Computed values

Crystal & Symmetry & Functional & Result \\
\hline
CdZn$_2$F$_6$ & Pnma & r2SCAN meta-GGA & cell volume V (Z = 4) 436.0 Å³ \\
AgScMnCl$_6$ & P312 & revPBE0 & unit cell volume 231.1 Å³; number of formula units Z 1; volume per atom 25.68 Å³ \\
BaAg$_4$La & F-43m & AM05 & conventional cell volume 560.9 Å³; number of formula units Z 4 \\
Laves phase KBi$_2$ & - & r2SCAN+rVV10 & volume of the unit cell (24 atoms) 847.7 Å³ \\
AgPt$_3$O$_4$ & Pm-3n & r2SCAN meta-GGA & conventional cell volume (16 atoms) 191.0 Å³ \\
La$_8$Ge$_5$Se & I-4 & r2SCAN meta-GGA & unit cell volume 815.1 Å³; number of formula units Z 2; volume per atom 29.11 Å³ \\
AgCu$_5$ & R32 & DFT (PBEsol) & cell volume (hexagonal axes) 221.1 Å³; number of formula units Z 3 \\
SrO$_2$ (strontium peroxide) & Cmcm & DFT (PBEsol) & unit-cell volume 204.3 Å³; number of formula units Z 4; volume per atom 17.02 Å³ \\